{"formula": "ZrNb", "sg": "P4/nmm", "xc": "SOGGA", "volume [Å³/atom]": 19.7}
{"formula": "Ni3VSe4", "sg": "P-43m", "xc": "r²SCAN", "volume [Å³/atom]": 20.1}
{"formula": "BaAuZn", "sg": "P-6m2", "xc": "r²SCAN", "volume [Å³/atom]": 27.9}
{"formula": "H2Xe", "sg": "I4/mmm", "xc": "r²SCAN+rVV10", "volume [Å³/atom]": 30.8}
{"formula": "K3Mn2PaSe6", "sg": "C2/m", "xc": "r²SCAN+rVV10", "volume [Å³/atom]": 26.5}
{"formula": "SrCu2GeSe4", "sg": "I-42m", "xc": "SevenNet-l3i5 (machine-learned potential)", "volume [Å³/atom]": 24.2}
{"formula": "EuSi6", "sg": "Cmcm", "xc": "r²SCAN", "volume [Å³/atom]": 18.8}
{"formula": "InSb3S6", "sg": "P2_1/m", "xc": "r²SCAN+rVV10", "volume [Å³/atom]": 27.7}
{"formula": "Mg2Rh5AgB2", "sg": "P4/mbm", "xc": "r²SCAN", "volume [Å³/atom]": 13.3}
{"formula": "CaAl2Ge2O8", "sg": "P-3", "xc": "r²SCAN", "volume [Å³/atom]": 13.7}
{"formula": "Pb4SnSTe4", "sg": "R-3m", "case": "biaxially strained by +2% in the (10-10) plane", "xc": "optB88-vdW", "volume [Å³/atom]": 33.6}
{"formula": "Cu23ZnAs7PoS32", "sg": "Cm", "xc": "HSE", "volume [Å³/atom]": 18.8}